Calculated properties

orthorhombic MoCrRhIr [Pmmm, #47] by DFT (r2SCAN) → cell volume (Z = 1) 56.28 Å³, volume per atom 14.07 Å³
hexagonal YPtGa [P-62m, #189] by DFT (PBEsol) → unit cell volume (9 atoms) 171.8 Å³
trigonal TaSnSe4 [P-3m1, #164] by PBE+D3(BJ) → unit cell volume 139.9 Å³, number of formula units Z 1
tetragonal BaHfPb2O6 [P4mm, #99] by SevenNet-l3i5 (machine-learned potential) (remark: doubtful: it relaxed to a cell whose proportions differ from the given one's by over 8%) → cell volume V (Z = 1) 163.0 Å³
Nb2FeIr2CoAl2 [P-4m2] by hybrid DFT (HSE06) (remark: doubtful) → volume of the conventional unit cell 116.3 Å³, number of formula units Z 1
tetragonal GeSc2Se4 [I-4m2, #119] by PET-OMat-S (machine-learned potential) → unit cell volume (14 atoms) 334.9 Å³, volume per atom 23.92 Å³
trigonal PbBeZn2S4 [P3m1, #156] by DFT (PBEsol) → unit cell volume (Z = 1) 165.4 Å³, volume per atom 20.67 Å³
NaCl-type scandium monosulfide by DFT (r2SCAN) → volume of the unit cell 141.3 Å³, number of formula units Z 4
monoclinic NbMo3SSe7 [Pm, #6] by GFN1-xTB (tight binding) (remark: doubtful: it relaxed to a cell whose proportions differ from the given one's by over 8%) → conventional cell volume 227.6 Å³, number of atoms in the cell 12
cubic NS2 [Im-3, #204] by rVV10 → volume of the conventional unit cell (36 atoms) 750.1 Å³
monoclinic Sr2CuFe2N3 [C2/c, #15] by DFT (PBE) → unit cell volume (Z = 4) 486.4 Å³
monoclinic Pb5Ge3O8 [Cm, #8] by DFT (PBEsol) → cell volume (Z = 2) 544.2 Å³
orthorhombic CoSiN2 [Pna2_1, #33] by DFT (r2SCAN) → cell volume (16 atoms) 162.4 Å³, volume per atom 10.15 Å³
KAlSi [P63/mmc] by r²SCAN+D3(BJ) → volume of the unit cell 165.8 Å³, number of formula units Z 2
trigonal TaNbC2 [P-3m1, #164] by DFT (PBEsol) → volume of the unit cell 131.8 Å³, number of formula units Z 3
hexagonal TlZnP3O9 [P-6c2, #188] by DFT (r2SCAN) → unit cell volume (Z = 2) 384.7 Å³, volume per atom 13.74 Å³